When the monoclinic MoGd₂O₆(100) surface (top layer O, then O and Gd) is calculated with r2SCAN meta-GGA, the μ_loc (topmost Gd atoms) is 6.75 μ_B.
When HgCu₂GeSe₂Te₂ (#1) is calculated with PET-MAD-S 1.6 (machine-learned potential), the bulk modulus is 54 GPa.
We ran PET-MAD-S 1.6 (machine-learned potential) on Sc3VC2P2 (P-3m1) and found that its elastic constant C44 is 118.2 GPa, its Hill-averaged Poisson ratio is 0.252, its speed of sound (longitudinal, polycrystalline) is 7.971 km s⁻¹, its polycrystalline shear wave velocity is 4.590 km s⁻¹ and its Debye characteristic temperature from elastic data is 625.9 K.
When Ga₂V₂Y (#139) (pressure: 10 GPa) is calculated with AM05, the average DOS within approximately ±0.2 eV of the Fermi level is 0.915 states/eV per atom.
When RuCaBa₂Se₆ (#87) is calculated with mBEEF, the formation energy is -1.2 eV atom⁻¹.
When Sn₂Ba₂S₅ (#12) is calculated with r2SCAN+rVV10, the ratio of absorption cross-section to particle volume for a small sphere suspended in water at wavelengths of 400 to 700 nm is 17 μm²/μm³ and the ratio of absorption cross-section to particle volume for a small sphere suspended in water at wavelengths of 700 to 1350 nm is 2.0 μm²/μm³.
We ran HSE06 hybrid DFT on VHfO₄ (#12) and found that its mean atomic volume is 13 Å³ per atom.
We ran r2SCAN with spin–orbit coupling on Ga₂PtBr₈ (#12) and found that its valence-band spin splitting Δv is 0.00 meV, its linear-in-k valence-band spin-splitting parameter is 0.00 eV Å, its spin-splitting energy ΔE (CB) is 0.00 meV and its linear spin-splitting coefficient of the conduction band is 0.00 eV Å.
When Al₅Zn₃Sr₂ (#72) is calculated with r2SCAN meta-GGA, the elastic constant C11 is 99.1 GPa, the elastic constant C12 is 45.7 GPa, the elastic constant C13 is 46.3 GPa, the elastic constant C22 is 105 GPa, the elastic constant C23 is 26.5 GPa and the elastic constant C33 is 106 GPa.
When F on O's site in InTa(PO4)2(SO4) (Cc) (site 4a at 0.49 0.4 0.68, in the growth that favours it most) is calculated with r2SCAN with HSE06 band edges (remark: further charges may be stable), the E_form (EF at midgap) is 0.11 eV.
We ran r2SCAN meta-GGA on Al₃Tb₂Ge₄ (#64) and found that its real part of the dielectric function at 633 nm is 1.2 and its imaginary part of the dielectric function at 633 nm is 35.
When In2NP (Pmc21) is calculated with WC, the formation energy is -0.1 eV atom⁻¹.
When CuLuO₃ (#62) (T = 300 K) is calculated with r2SCAN meta-GGA, the a-axis lattice thermal conductivity is 5.2 W m-1 K-1, the b-axis lattice thermal conductivity is 11 W m-1 K-1 and the κph ∥ c is 6.5 W m-1 K-1.
When conduction electrons in BaGa₂P₄O₁₄ (#2) is calculated with HSE06 with spin–orbit coupling, the largest ratio of power factor to scattering time at room temperature is 3.0 ×10¹⁰ W/(m K² s), the largest ratio of power factor to scattering time at 600 K is 8.2 ×10¹⁰ W/(m K² s) and the largest ratio of power factor to scattering time at 900 K is 14 ×10¹⁰ W/(m K² s).
We ran DFT-LDA on In₂Tl₃Cl₂Br₃ (#8) and found that its mean atomic volume is 32 Å³ per atom.
When GaZnIrTi (#216) is calculated with r2SCAN meta-GGA, the electron effective mass m* is 1.60 mₑ.